Computed values

With r2SCAN meta-GGA, we obtain for Mn2Co2NiRhGa2 (P-4m2) a mean net atomic charge of Mn from Bader analysis of 0.64 e, a mean net atomic charge of Co from Bader analysis of -0.22 e, a mean net atomic charge of Ni from Bader analysis of -0.50 e, a mean net atomic charge of Rh from Bader analysis of -0.94 e and a mean net atomic charge of Ga from Bader analysis of 0.29 e.

Calculations on Sc4Rh2Zn (R-3m) with r2SCAN meta-GGA yield a mean net atomic charge of Sc from Bader analysis of 1.47 e, a mean net atomic charge of Rh from Bader analysis of -2.47 e and a mean net atomic charge of Zn from Bader analysis of -0.94 e.

Calculations on RhNbO4 (C2/m) with r2SCAN meta-GGA yield a mean net atomic charge of Rh from Bader analysis of 1.48 e, a mean net atomic charge of Nb from Bader analysis of 2.80 e and a mean net atomic charge of O from Bader analysis of -1.07 e.

Calculations on WCuAl2 (Cmmm) with r2SCAN meta-GGA yield a mean net atomic charge of W from Bader analysis of -2.48 e, a mean net atomic charge of Cu from Bader analysis of -0.60 e and a mean net atomic charge of Al from Bader analysis of 1.54 e.

Calculations on Tl4CePu3O12 (C2/m) with r²SCAN+U yield a mean net atomic charge of Tl from Bader analysis of 0.76 e, a mean net atomic charge of Ce from Bader analysis of 2.41 e, a mean net atomic charge of Pu from Bader analysis of 2.66 e and a mean net atomic charge of O from Bader analysis of -1.12 e.

With r²SCAN+rVV10, we obtain for Pb6PoSe5 (C2/m) a mean net atomic charge of Pb from Bader analysis of 0.89 e, a mean net atomic charge of Po from Bader analysis of -0.64 e and a mean net atomic charge of Se from Bader analysis of -0.94 e.

With r2SCAN meta-GGA, we obtain for Mg3Bi (I4/mmm) a mean net atomic charge of Mg from Bader analysis of 0.90 e and a mean net atomic charge of Bi from Bader analysis of -2.69 e.

With r2SCAN meta-GGA, we obtain for Sc6Sn2Si (P-62m) a mean net atomic charge of Sc from Bader analysis of 1.29 e, a mean net atomic charge of Sn from Bader analysis of -2.43 e and a mean net atomic charge of Si from Bader analysis of -2.88 e.

Calculations on C24H32N2O4 (P-1) with r²SCAN+rVV10 yield a mean net atomic charge of C from Bader analysis of 0.22 e, a mean net atomic charge of H from Bader analysis of 0.07 e, a mean net atomic charge of O from Bader analysis of -1.18 e and a mean net atomic charge of N from Bader analysis of -1.29 e.

Calculations on C9H21Bi (Pc) with r²SCAN+rVV10 yield a mean net atomic charge of C from Bader analysis of -0.09 e, a mean net atomic charge of Bi from Bader analysis of 0.86 e and a mean net atomic charge of H from Bader analysis of 0.00 e.

With r²SCAN+U+rVV10, we obtain for AgCoCl4 (P2/c) a mean net atomic charge of Ag from Bader analysis of 0.84 e, a mean net atomic charge of Co from Bader analysis of 1.27 e and a mean net atomic charge of Cl from Bader analysis of -0.53 e.

Calculations on Sc6Zr3In (P21/m) with r2SCAN meta-GGA yield a mean net atomic charge of Sc from Bader analysis of 0.97 e, a mean net atomic charge of Zr from Bader analysis of -1.38 e and a mean net atomic charge of In from Bader analysis of -1.68 e.

Calculations on HgCd2O2Cl2 (C2/m) with r2SCAN meta-GGA yield a mean net atomic charge of Hg from Bader analysis of 0.93 e, a mean net atomic charge of Cd from Bader analysis of 1.28 e, a mean net atomic charge of O from Bader analysis of -1.10 e and a mean net atomic charge of Cl from Bader analysis of -0.64 e.

Calculations on Ca2RhZn (P21/m) with r2SCAN meta-GGA yield a mean net atomic charge of Ca from Bader analysis of 1.31 e, a mean net atomic charge of Rh from Bader analysis of -1.88 e and a mean net atomic charge of Zn from Bader analysis of -0.74 e.

Calculations on Zr2Cu5Zn5 (Pmmm) with r2SCAN meta-GGA yield a mean net atomic charge of Zr from Bader analysis of 1.57 e, a mean net atomic charge of Cu from Bader analysis of -0.47 e and a mean net atomic charge of Zn from Bader analysis of -0.15 e.

With r2SCAN meta-GGA, we obtain for LaPt2AlSi (P4/nmm) a mean net atomic charge of La from Bader analysis of 1.64 e, a mean net atomic charge of Pt from Bader analysis of -2.07 e, a mean net atomic charge of Al from Bader analysis of 1.76 e and a mean net atomic charge of Si from Bader analysis of 0.74 e.

Calculations on LiNbWO6 (P-421m) with r2SCAN meta-GGA yield a mean net atomic charge of Li from Bader analysis of 0.92 e, a mean net atomic charge of Nb from Bader analysis of 2.92 e, a mean net atomic charge of W from Bader analysis of 3.08 e and a mean net atomic charge of O from Bader analysis of -1.15 e.

With r2SCAN meta-GGA, we obtain for Yb2Co12P7 (P-6) a mean net atomic charge of Yb from Bader analysis of 1.46 e, a mean net atomic charge of Co from Bader analysis of 0.14 e and a mean net atomic charge of P from Bader analysis of -0.66 e.

Calculations on CsRb2Tl3F6 (C2/m) with r2SCAN meta-GGA yield a mean net atomic charge of Cs from Bader analysis of 0.89 e, a mean net atomic charge of Rb from Bader analysis of 0.88 e, a mean net atomic charge of Tl from Bader analysis of 0.82 e and a mean net atomic charge of F from Bader analysis of -0.85 e.

With r2SCAN meta-GGA, we obtain for Ba2CuScO4 (P4/mmm) a mean net atomic charge of Ba from Bader analysis of 1.52 e, a mean net atomic charge of Cu from Bader analysis of 0.39 e, a mean net atomic charge of Sc from Bader analysis of 2.07 e and a mean net atomic charge of O from Bader analysis of -1.37 e.

With r2SCAN meta-GGA, we obtain for YRh4Ga2Al (R-3m) a mean net atomic charge of Y from Bader analysis of 1.63 e, a mean net atomic charge of Rh from Bader analysis of -1.11 e, a mean net atomic charge of Ga from Bader analysis of 0.40 e and a mean net atomic charge of Al from Bader analysis of 2.03 e.

Calculations on LaBiO4 (P21/c) with r2SCAN meta-GGA yield a mean net atomic charge of La from Bader analysis of 2.22 e, a mean net atomic charge of Bi from Bader analysis of 2.61 e and a mean net atomic charge of O from Bader analysis of -1.21 e.

With r2SCAN meta-GGA, we obtain for Na3CeNp2N6 (C2/m) a mean net atomic charge of Na from Bader analysis of 0.84 e, a mean net atomic charge of Ce from Bader analysis of 2.00 e, a mean net atomic charge of Np from Bader analysis of 2.24 e and a mean net atomic charge of N from Bader analysis of -1.50 e.

Calculations on LiGaSi2O6 clinopyroxene (C2/c) with r2SCAN meta-GGA yield a mean net atomic charge of Li from Bader analysis of 0.92 e, a mean net atomic charge of Ga from Bader analysis of 2.07 e, a mean net atomic charge of Si from Bader analysis of 3.34 e and a mean net atomic charge of O from Bader analysis of -1.61 e.